First-principles data

When electrons in HfOS [P213] is calculated with r2SCAN + SOC, the S at carrier concentration 1e+18 cm⁻³ and T = 600 K is -717 μV/K, the S at carrier concentration 1e+19 cm⁻³ and T = 600 K is -519 μV/K, the S at carrier concentration 1e+20 cm⁻³ and T = 600 K is -323 μV/K and the S at carrier concentration 1e+21 cm⁻³ and T = 600 K is -143 μV/K.
When electrons in BaMg2Si2O7 [C2/c] is calculated with r2SCAN + SOC, the S at carrier concentration 1e+18 cm⁻³ and T = 600 K is -476 μV/K, the S at carrier concentration 1e+19 cm⁻³ and T = 600 K is -282 μV/K and the S at carrier concentration 1e+20 cm⁻³ and T = 600 K is -113 μV/K.
We ran HSE06 + SOC on holes in AgCuAl2Te4 [I-42m] and found that its S at carrier concentration 1e+18 cm⁻³ and T = 600 K is 533 μV/K, its S at carrier concentration 1e+19 cm⁻³ and T = 600 K is 342 μV/K, its S at carrier concentration 1e+20 cm⁻³ and T = 600 K is 184 μV/K and its S at carrier concentration 1e+21 cm⁻³ and T = 600 K is 78 μV/K.
We ran r2SCAN + SOC on n-type carriers in NASICON-type RbSn2(PO4)3 and found that its S at carrier concentration 1e+18 cm⁻³ and T = 600 K is -501 μV/K, its S at carrier concentration 1e+19 cm⁻³ and T = 600 K is -305 μV/K and its S at carrier concentration 1e+20 cm⁻³ and T = 600 K is -129 μV/K.
When n-type carriers in Ge8Se7S [P-1] is calculated with HSE06 + SOC, the S at carrier concentration 1e+18 cm⁻³ and T = 600 K is -630 μV/K, the S at carrier concentration 1e+19 cm⁻³ and T = 600 K is -432 μV/K, the S at carrier concentration 1e+20 cm⁻³ and T = 600 K is -239 μV/K and the S at carrier concentration 1e+21 cm⁻³ and T = 600 K is -60 μV/K.
When holes in Ag2HgGeTe3Se [Cm] is calculated with r2SCAN + SOC (remark: The undoped crystal's own electrons and holes change the coefficient by 10 μV/K or more up to 10¹⁸ per cm³ at 300 K, up to 10¹⁹ at 600 K and up to 10²⁰ at 900 K, and the second set's often at heavier doping and lower temperature too. Those values, of which some even have their sign reversed, hang on the gap, and on giving electrons and holes the same relaxation time. r2SCAN usually makes a gap too narrow. HSE06 gives these bands a gap of 0.38 eV), the S at carrier concentration 1e+18 cm⁻³ and T = 600 K is -76 μV/K, the S at carrier concentration 1e+19 cm⁻³ and T = 600 K is 77 μV/K, the S at carrier concentration 1e+20 cm⁻³ and T = 600 K is 168 μV/K and the S at carrier concentration 1e+21 cm⁻³ and T = 600 K is 86 μV/K.
We ran r2SCAN + SOC on n-type carriers in anti-CdI2-type Ta2C (remark: The undoped crystal's own electrons and holes change the coefficient by 10 μV/K or more up to 10²¹ per cm³ at 300 K, up to 10²¹ at 600 K and up to 10²¹ at 900 K, and the second set's often at heavier doping and lower temperature too. Those values hang on the overlap, and on giving electrons and holes the same relaxation time. r2SCAN can close a real gap. HSE06 gives these bands no gap) and found that its S at carrier concentration 1e+18 cm⁻³ and T = 600 K is -51 μV/K, its S at carrier concentration 1e+19 cm⁻³ and T = 600 K is -51 μV/K, its S at carrier concentration 1e+20 cm⁻³ and T = 600 K is -50 μV/K and its S at carrier concentration 1e+21 cm⁻³ and T = 600 K is -47 μV/K.
We ran r2SCAN + SOC on hole transport in ZnZrF6 [Fm-3m] and found that its S at carrier concentration 1e+18 cm⁻³ and T = 600 K is 831 μV/K, its S at carrier concentration 1e+19 cm⁻³ and T = 600 K is 633 μV/K, its S at carrier concentration 1e+20 cm⁻³ and T = 600 K is 434 μV/K and its S at carrier concentration 1e+21 cm⁻³ and T = 600 K is 235 μV/K.
We ran r2SCAN + SOC on electrons in Ba2La(CO3)3F [P21/m] (remark: The electrons are so heavy that they may hop rather than move in bands, which the calculation assumes) and found that its S at carrier concentration 1e+18 cm⁻³ and T = 600 K is -888 μV/K, its S at carrier concentration 1e+19 cm⁻³ and T = 600 K is -690 μV/K, its S at carrier concentration 1e+20 cm⁻³ and T = 600 K is -491 μV/K and its S at carrier concentration 1e+21 cm⁻³ and T = 600 K is -291 μV/K.
We ran r2SCAN + SOC on hole transport in Sr4Nb2O9 [P63/m] (remark: The holes are so heavy that they may hop rather than move in bands, which the calculation assumes) and found that its S at carrier concentration 1e+18 cm⁻³ and T = 600 K is 799 μV/K, its S at carrier concentration 1e+19 cm⁻³ and T = 600 K is 600 μV/K, its S at carrier concentration 1e+20 cm⁻³ and T = 600 K is 402 μV/K and its S at carrier concentration 1e+21 cm⁻³ and T = 600 K is 201 μV/K.
We ran HSE06 + SOC on hole transport in Ag2ZnSnTe2S2 [Fmm2] and found that its S at carrier concentration 1e+18 cm⁻³ and T = 600 K is -16 μV/K, its S at carrier concentration 1e+19 cm⁻³ and T = 600 K is 358 μV/K, its S at carrier concentration 1e+20 cm⁻³ and T = 600 K is 270 μV/K and its S at carrier concentration 1e+21 cm⁻³ and T = 600 K is 88 μV/K.
We ran r2SCAN + SOC on n-type carriers in ZnGaPS [R3m] and found that its S at carrier concentration 1e+18 cm⁻³ and T = 600 K is -569 μV/K, its S at carrier concentration 1e+19 cm⁻³ and T = 600 K is -373 μV/K, its S at carrier concentration 1e+20 cm⁻³ and T = 600 K is -192 μV/K and its S at carrier concentration 1e+21 cm⁻³ and T = 600 K is -84 μV/K.